DFT results

formula; symmetry; method; average Bader charge of Fr [e]; average Bader charge of Na [e]; average Bader charge of Po [e]
FrNaPo; P4/nmm; r²SCAN+rVV10; 0.71; 0.81; -1.51